DFT results

CuMg3Pt2Y3 (space group P-62m, no. 189)
functional: DFT (r2SCAN)
energy below which phonons contribute half of the electrical resistivity at 77 K: 11 meV

PdSbSe (space group P213)
functional: PBEsol+SOC
energy below which phonons contribute half of the electrical resistivity at 77 K: 11 meV

Hf2Au (space group I4/mmm)
functional: PBEsol+SOC
energy below which phonons contribute half of the electrical resistivity at 77 K: 5.6 meV

Mo4Ti (space group R-3m, no. 166)
functional: DFT (r2SCAN)
energy below which phonons contribute half of the electrical resistivity at 77 K: 23 meV

Pt3Te2 (space group R32, no. 155)
functional: DFT (r2SCAN)
energy below which phonons contribute half of the electrical resistivity at 77 K: 9.6 meV

AlLa3 (space group Pm-3m, no. 221)
functional: DFT (r2SCAN)
energy below which phonons contribute half of the electrical resistivity at 77 K: 6.0 meV

MgSr (space group Pm-3m, no. 221)
functional: DFT (r2SCAN)
energy below which phonons contribute half of the electrical resistivity at 77 K: 11 meV

Ag2IrMg2 (space group I4/mmm, no. 139)
functional: DFT (r2SCAN)
energy below which phonons contribute half of the electrical resistivity at 77 K: 9.4 meV

Al3Ru4Zr (space group P4/mmm, no. 123)
functional: DFT (r2SCAN)
energy below which phonons contribute half of the electrical resistivity at 77 K: 17 meV

LaNiGe2 (space group Cmcm)
functional: DFT (r2SCAN)
energy below which phonons contribute half of the electrical resistivity at 77 K: 14 meV

Hf2PSe2 (space group R-3m, no. 166)
functional: DFT (r2SCAN)
energy below which phonons contribute half of the electrical resistivity at 77 K: 9.8 meV

NiGaSn (space group F-43m)
functional: DFT (r2SCAN)
energy below which phonons contribute half of the electrical resistivity at 77 K: 15 meV